Computed values

Pb2SnZnSe4 [Pm] by rMGGAC => calculated smallest direct gap 1.848 eV
monoclinic CdCu2GeSeTe3 [Cm, no. 8], (010) facet, 12.8 Å slab by DFT-HSE06 => calculated smallest direct gap 1.180 eV
cubic rubidium hexaiodotellurate(IV) by DFT-r2SCAN => calculated smallest direct gap 1.854 eV
tetragonal Ba2BrGaO3 [P4/nmm, no. 129] by DFT-HSE06 => calculated smallest direct gap 3.523 eV, hole mass (harmonic mean over directions) 1.747 m_e
rhombohedral Br2CaHg [R-3m, no. 166] by DFT (LDA) => calculated smallest direct gap 3.032 eV
hexagonal CuSe7SnY3 [P6_3, no. 173], using the La3CuSnSe7 cell parameters by DD-RSH-CAM => calculated smallest direct gap 2.668 eV
monoclinic Br8MgPb2Zn [C2/m, no. 12], uniaxial strain ε = -4.5% along [010] by DFT (LDA) => calculated smallest direct gap 2.675 eV
monoclinic Be2MgS2Se [Cc, no. 9], uniaxial strain ε = +1.2% along [001] by PBE0-1/3+SOC => calculated smallest direct gap 5.219 eV, energy relative to the unstrained cell 0.839 meV/atom, uniaxial stress, positive in tension 1.270 GPa
monoclinic B2BaCdO6Sr [Cm, no. 8] by BLYP => calculated smallest direct gap 3.381 eV
monoclinic ordered Al0.5Ga0.5S [Cm, no. 8] by mBJ => calculated smallest direct gap 2.869 eV
RbCuCl2 [P4/nmm] by DFT-r2SCAN => calculated smallest direct gap 2.238 eV
monoclinic Ba2O2Te [C2/m, no. 12] by HISS => calculated smallest direct gap 2.611 eV, hole mass (harmonic mean over directions) 0.605 m_e, shear modulus (Hill average) 18.24 GPa, Young's modulus (Hill average) 48.30 GPa, Poisson's ratio (Hill average) 0.324, longitudinal speed of sound in a polycrystal 3.547 km/s
monoclinic AlGa2P3 [Cm, no. 8], (010)-plane biaxial strain: -1% by DFT-r2SCAN => calculated smallest direct gap 1.808 eV
orthorhombic diantimony pentoxide (Sb2O5) [Fdd2, no. 43], (001)-plane biaxial strain: +2%, cell clamped out of plane by r²SCAN+D3(BJ)-ATM => calculated smallest direct gap 1.488 eV
trigonal MgTe6Zn5 [P3m1, no. 156] by WC => calculated smallest direct gap 1.135 eV
monoclinic scandium dioxide (ScO2) [C2/m, no. 12], uniaxial strain ε = +1.5% along [100] by DFT-PBEsol => calculated smallest direct gap 3.445 eV
SnSiGe2 [P-3m1], (10-10) surface, 14.3 Å film, hydrogen-capped by DFT-HSE06 => calculated smallest direct gap 0.736 eV
ZnWO4 [I41/a] by DFT-HSE06 => calculated smallest direct gap 3.995 eV
barite-type ClO4Tl by DFT (LDA) => calculated smallest direct gap 4.526 eV
rhombohedral Cl6NiZn [R-3, no. 148] by DFT-r2SCAN => calculated smallest direct gap 0.663 eV
rhombohedral ordered Sc0.5Al0.5N [R-3m, no. 166], uniaxial strain ε = -2.4% along [11-20] by optB88-vdW => calculated smallest direct gap 2.528 eV
monoclinic Cl5F3Pd2 [Cm, no. 8], (001)-plane biaxial strain: -3.6% by DFT-PBEsol (remark: doubtful: the gap is so narrow that the bands may be crossed or inverted) => calculated smallest direct gap 0.100 eV
rhombohedral Al2As7Ga2In3 [R3m, no. 160] by M05 => calculated smallest direct gap 1.733 eV
rhombohedral O12Sc6Te [R-3, no. 148], at 12 GPa by TM => calculated smallest direct gap 4.380 eV